DFT results

r2SCAN run on intermetallic Nb5W4 (I4/mmm) (remark: 67% if the elements aren't told apart) finished: surface area fraction of the dominant form on the equilibrium crystal shape = 40 %